Computed values

crystal; space group; method; cell volume [Å³]; number of formula units Z
Ge3Re2Sc3; No. 193; r²SCAN; 271.7; 2